When BiTe₂ in No. 164 is calculated with optB86b-vdW, the cell volume V (Z = 1) is 100.6 Å³ and the volume per atom is 33.52 Å³.